Computed values

At the DFT (r2SCAN) level, the hafnium zinc aluminum carbide Hf4ZnAlC2 in P-6m2, hexagonal shows an imaginary part of the interband dielectric function at 3 eV of 11 and an imaginary part of the interband dielectric function at 5 eV of 7.7.